Simulation summary

Q: What does DFT-r2SCAN give for In5As3S3 (Pmm2)?
A: The formation energy is -0.5 eV/atom.

Q: What does DFT-PBEsol give for Ru2AuAl3 (Cmmm)?
A: The formation energy is -0.7 eV/atom.

Task: estimate the DFT-r2SCAN result for La2Cu6Ga (P-3m1).
Answer: formation energy -0.2 eV/atom

Q: What does DFT-r2SCAN give for A15 Ti3Ir (Pm-3n)?
A: The formation energy is -0.6 eV/atom.

Q: What does DFT (LDA) give for ordered Rb0.5Cs0.5PbAs (C2/m)?
A: The formation energy is -0.4 eV/atom.

Task: estimate the r²SCAN+U result for AmTiSiO5 (Cc).
Answer: formation energy -3.3 eV/atom

Q: What does DFT-r2SCAN give for SrRuO3 (monostrontium ruthenate) (C2221)?
A: The formation energy is -2.0 eV/atom.

Q: What does DFT-HSE06 give for MgSc2Te4 (C2/m)?
A: The formation energy is -1.3 eV/atom.

Task: estimate the r²SCAN+SOC result for Nb3Mo5 (Amm2).
Answer: formation energy -0.1 eV/atom

Q: What does DFT-r2SCAN give for AuZn2Ga (P21/m)?
A: The formation energy is -0.1 eV/atom.

Task: estimate the DFT-r2SCAN result for Li2Mn3PuS6 (C2/m).
Answer: formation energy -1.4 eV/atom

Q: What does r²SCAN+rVV10 give for MgB4O7 (magnesium tetraborate) (Cmcm)?
A: The formation energy is -2.7 eV/atom.

Q: What does r²SCAN+U give for GaCrTeO6 (P42nm)?
A: The formation energy is -1.8 eV/atom.

Q: What does DFT-r2SCAN give for NbVO5 (P4/nmm)?
A: The formation energy is -2.7 eV/atom.

Task: estimate the r²SCAN+U result for CuMnAu2O6 (C2/c).
Answer: formation energy -0.7 eV/atom

Task: estimate the DFT-r2SCAN result for CaLaNi2Si4 (Amm2).
Answer: formation energy -0.7 eV/atom

Q: What does r²SCAN+U+rVV10 give for K2LiMnCl5 (Cmc21)?
A: The formation energy is -2.0 eV/atom.

Task: estimate the SevenNet-0 (machine-learned potential) result for Al5GaPN2Sb3 (Cm).
Answer: formation energy -0.3 eV/atom

Q: What does DFT-r2SCAN give for SrCa2Pd3Pt6 (R-3m)?
A: The formation energy is -0.8 eV/atom.

Q: What does rev-vdW-DF2 give for Li5PSe4Cl2 (Cm)?
A: The formation energy is -1.2 eV/atom.

Q: What does r²SCAN0 give for sillenite Bi12TiO20?
A: The formation energy is -1.4 eV/atom.

Q: What does r²SCAN+rVV10 give for Ba2SeF2 (I4/mmm)?
A: The formation energy is -3.5 eV/atom.

Task: estimate the DFT (LDA) result for Rh2CuAl (P4mm).
Answer: formation energy -0.3 eV/atom

Task: estimate the SOGGA result for CrCu5 (Cmmm) (remark: not the ground state).
Answer: formation energy 0.2 eV/atom